{"formula": "LiFeSe2", "sg": "R-3m", "xc": "PET-OMat-S (machine-learned potential)", "unit cell volume (hexagonal axes) [Å³]": 203.9, "number of atoms in the cell": 12}
{"formula": "Zn4HgTe5", "sg": "Imm2", "xc": "PBE+D3", "unit-cell volume [Å³]": 594.1, "number of formula units Z": 2, "volume per atom [Å³]": 29.71}
{"formula": "zinc blende AlP", "sg": "F-43m", "xc": "PET-MAD-S 1.6 (machine-learned potential)", "volume of the conventional unit cell (Z = 4) [Å³]": 164.2}
{"formula": "Li4Sr3Ge2N6", "sg": "C2/m", "xc": "DFT-r2SCAN", "volume of the conventional unit cell (30 atoms) [Å³]": 387.0}
{"formula": "MoTa3O8", "sg": "Cm", "xc": "DFT-r2SCAN", "volume of the unit cell (Z = 2) [Å³]": 316.2}
{"formula": "δ-Y2S3", "sg": "P21/m", "xc": "DFT-r2SCAN", "unit cell volume (Z = 6) [Å³]": 717.6}
{"formula": "Cs2CeS3", "sg": "Cmc21", "xc": "r2SCAN+rVV10", "conventional cell volume (24 atoms) [Å³]": 885.6, "volume per atom [Å³]": 36.90}
{"formula": "Cd2ZnSe3", "sg": "Cc", "xc": "revPBE0", "unit cell volume (Z = 4) [Å³]": 657.4, "volume per atom [Å³]": 27.39}
{"formula": "L21 Pd2TiIn", "xc": "DFT-r2SCAN", "volume of the conventional unit cell (Z = 4) [Å³]": 262.2, "volume per atom [Å³]": 16.39}
{"formula": "SrPdPtH3", "sg": "I4mm", "xc": "DFT-r2SCAN", "cell volume V (Z = 2) [Å³]": 142.4}
{"formula": "GaAl4As3Sb2", "sg": "R3m", "xc": "DFT-PBEsol", "cell volume (hexagonal axes) [Å³]": 761.5, "number of atoms in the cell": 30}
{"formula": "BaSrPb2O6", "sg": "Pmn21", "xc": "DFT-r2SCAN", "conventional cell volume [Å³]": 306.2, "number of formula units Z": 2}
{"formula": "Na5InS4", "sg": "P21/m", "xc": "DFT-r2SCAN", "unit cell volume [Å³]": 464.2, "number of atoms in the cell": 20}
{"formula": "YNbP2", "sg": "R-3m", "xc": "r2SCAN+SOC", "cell volume V (hexagonal axes, 12 atoms) [Å³]": 227.7}
{"formula": "zinc blende ZnS", "xc": "DFT-PBEsol", "conventional cell volume [Å³]": 152.9, "number of atoms in the cell": 8, "volume per atom [Å³]": 19.11}
{"formula": "Ca2Os2O7", "sg": "P3121", "xc": "DFT-r2SCAN", "volume of the unit cell [Å³]": 807.8, "number of atoms in the cell": 66}
{"formula": "BaCu2HfS4", "sg": "I222", "xc": "DFT-r2SCAN", "unit cell volume (Z = 2) [Å³]": 385.0}
{"formula": "InGaSn3", "sg": "P21/m", "xc": "DFT-r2SCAN", "unit cell volume (Z = 2) [Å³]": 268.3}
{"formula": "Li4Cu5", "sg": "I4/mmm", "xc": "SG4", "unit-cell volume (Z = 2) [Å³]": 219.0}
{"formula": "BiSbSTe2", "sg": "R3m", "xc": "PET-MAD-S 1.6+D3(BJ) (machine-learned potential)", "cell volume V (hexagonal axes, Z = 3) [Å³]": 458.6}
{"formula": "Cu2BSe3", "sg": "Cmc21", "xc": "PET-OMAD-S (machine-learned potential)", "conventional cell volume [Å³]": 421.8, "number of formula units Z": 4}
{"formula": "PbCdSnSe3", "sg": "Imm2", "xc": "PET-OMat-S (machine-learned potential)", "unit cell volume [Å³]": 327.4, "number of formula units Z": 2, "volume per atom [Å³]": 27.28}
{"formula": "CuCo2", "sg": "C2/m", "xc": "DFT-PBEsol", "cell volume V (12 atoms) [Å³]": 128.2}
{"formula": "SiC", "sg": "P63/mmc", "xc": "DFT-PBE", "cell volume V [Å³]": 34.15, "number of formula units Z": 2, "volume per atom [Å³]": 8.537}